Simulation summary

La2Pd5PtSi [Cm] was studied in r²SCAN, where its energy of formation equals -0.96 eV/atom.
Rb₃Tl₄Cl₈ [C2/m] was studied in r2SCAN+rVV10, where its energy above hull equals 79 meV/atom, its cohesive energy equals 3.05 eV/atom, its density equals 4.27 g/cm³ and its formation energy with spin-orbit coupling equals -1.507 eV/atom.
Within r²SCAN, Ti₃Ta [Imm2] is found to have a log moment slope with log volume of 5.67 and a hydrostatic bulk modulus of 126 GPa.
InCuBi₂O₂S₂ [P-4m2] was studied in rev-vdW-DF2, where its energy of formation equals -0.66 eV/atom.
Within r2SCAN+U, Sr₃MnNb₂O₉ [P-3m1] is found to have a hole mass (in the ab plane) of 2.7 m_e and a hole mass (along c) of 3.5 m_e.
Within r²SCAN, NiCr3S6 [R-3] is found to have a shear modulus of 38.7 GPa, a Young's modulus of 98.0 GPa, a Poisson ratio of 0.27, a density of 4.01 g/cm³, a hydrostatic bulk modulus of 68.5 GPa and a universal anisotropy index of 0.42.
C_O in calcite-type scandium borate [R-3c] was studied in r2SCAN with HSE06 band edges, where its unpaired electrons (charge +4) equals 0.00, its unpaired electrons (charge +3) equals 1, its unpaired electrons (charge +2) equals 0.00, its unpaired electrons (charge +1) equals 1, its unpaired electrons (charge 0) equals 0.00 and its unpaired electrons (charge -1) equals 1.
Within r2SCAN+rVV10, Hg₄TeS₃ [Pmn2₁] is found to have a states at Fermi level with spin-orbit coupling of 0.001 per eV per atom.